Compound  Symmetry  Theory  Remark  Result
Ti6Ta2Co17Al7  Fm-3m  r2SCAN  -  volume of the unit cell 1582 Å³; number of atoms in the cell 128
Ga<sub>5</sub>P<sub>4</sub>As  Cm  PBEsol  -  volume of the unit cell 411.8 Å³; number of formula units Z 2; volume per atom 20.59 Å³
YFe2  P63/mmc  PBE  -  volume of the unit cell 193.9 Å³; number of formula units Z 4
hafnium manganese boride (HfMnB<sub>4</sub>)  Cmmm  r2SCAN  -  volume of the unit cell 210.2 Å³; number of atoms in the cell 24
HfFeMg4  F-43m  SevenNet-l3i5 (machine-learned potential)  not the ground state  volume of the unit cell 485.6 Å³; number of formula units Z 4
intermetallic Rh<sub>3</sub>Pb<sub>3</sub>Sn<sub>4</sub>  Im-3m  r2SCAN  -  volume of the unit cell (40 atoms) 884.8 Å³; volume per atom 22.12 Å³
MgH4As2O8  P-1  SevenNet-0 (machine-learned potential)  -  volume of the unit cell (Z = 2) 376.6 Å³
scandium indium nitride (ScInN<sub>2</sub>)  C2/m  PBEsol  -  volume of the unit cell 190.2 Å³; number of formula units Z 4